Simulation summary

Task: estimate the r2SCAN+rVV10 result for a neutral Th vacancy in Th3As4 (space group I-43d) (Th-rich).
Answer: unrelaxed defect formation energy 7.36 eV and change in total magnetic moment 0.0 Bohr magnetons

Task: estimate the r²SCAN result for a neutral O vacancy in In3Ga5O12 (space group Ia-3d) (O-rich).
Answer: unrelaxed defect formation energy 4.87 eV and change in total magnetic moment 0.0 Bohr magnetons

Q: What does r²SCAN give for a neutral strontium vacancy (VSr) in Sr$_{3}$Sn$_{2}$O$_{7}$ (strontium tin oxide) (space group Cmcm) (Wyckoff position 8g (0.19, 0.24, 0.25), Sr-rich limit)?
A: The unrelaxed defect formation energy is 10.41 eV and the change in total magnetic moment is 2 Bohr magnetons.

Task: estimate the r²SCAN result for a neutral boron vacancy (VB) in AlB2-type hafnium diboride (space group P6/mmm) (boron-rich environment).
Answer: unrelaxed defect formation energy 3.26 eV

Q: What does r²SCAN give for a neutral boron vacancy (VB) in tricobalt boride (Co$_{3}$B) (space group Pnma) (boron-rich environment)?
A: The unrelaxed defect formation energy is 1.26 eV.

Q: What does r²SCAN give for a neutral Mn vacancy in La2MnZrS6 (space group P21/c) (Mn-rich)?
A: The unrelaxed defect formation energy is 3.79 eV and the change in total magnetic moment is 5 Bohr magnetons.

Q: What does r²SCAN give for a neutral calcium vacancy (VCa) in B$_{5}$Ca$_{3}$La$_{3}$O$_{15}$ (space group P6$_{3}$mc) (calcium-rich environment)?
A: The unrelaxed defect formation energy is 11.02 eV.

Task: estimate the r2SCAN+rVV10 result for a neutral tantalum vacancy (VTa) in 6R-tantalum diselenide (Wyckoff 3a, (x, y, z) = (0, 0, 0), Ta-rich chemical potentials).
Answer: unrelaxed defect formation energy 3.60 eV

Task: estimate the r2SCAN+rVV10 result for a neutral mercury vacancy (VHg) in ordered Hg$_{0.5}$Zn$_{0.5}$Te (space group I-42d) (mercury-rich environment).
Answer: unrelaxed defect formation energy 2.06 eV and change in total magnetic moment 0.0 Bohr magnetons

Task: estimate the r²SCAN result for a neutral tin vacancy (VSn) in strontium orthostannate (Sr$_{2}$SnO$_{4}$) (space group P4$_{2}$/ncm) (tin-rich environment).
Answer: unrelaxed defect formation energy 12.19 eV and change in total magnetic moment 2 Bohr magnetons

Q: What does r²SCAN give for a neutral arsenic vacancy (VAs) in AsMg$_{2}$N$_{3}$ (space group Cmc2$_{1}$) (arsenic-rich environment) (remark: ends as N on As's site beside a vacancy of N)?
A: The unrelaxed defect formation energy is 10.60 eV and the change in total magnetic moment is 1 Bohr magnetons.

Task: estimate the r2SCAN+rVV10 result for a neutral Sb vacancy in BaPtSb (space group P-6m2) (Sb-rich) (remark: ends as Pt on Sb's site beside a vacancy of Pt).
Answer: unrelaxed defect formation energy 3.33 eV and change in total magnetic moment 0.0 Bohr magnetons

Task: estimate the r2SCAN+rVV10 result for a neutral indium vacancy (VIn) in chalcopyrite In$_{0.5}$Ga$_{0.5}$Sb (indium-rich environment).
Answer: unrelaxed defect formation energy 3.20 eV

Task: estimate the r2SCAN+rVV10 result for a neutral zinc vacancy (VZn) in Y$_{2}$ZnSe$_{4}$ (yttrium zinc selenide) (space group Fd-3m) (zinc-rich environment).
Answer: unrelaxed defect formation energy 3.66 eV and change in total magnetic moment 0.0 Bohr magnetons

Task: estimate the r²SCAN result for a neutral oxygen vacancy (VO) in orthorhombic Gd$_{2}$O$_{5}$Ti (O-rich chemical potential, lattice site 4c, frac. coords. [0.27, 0.25, 0.38]).
Answer: unrelaxed defect formation energy 6.11 eV and change in total magnetic moment 0.0 Bohr magnetons

Q: What does r²SCAN give for a neutral aluminum vacancy (VAl) in Sc-Mn-Al compound ScMnAl (space group Imma) (aluminum-rich environment)?
A: The unrelaxed defect formation energy is 2.63 eV and the change in total magnetic moment is 0.0 Bohr magnetons.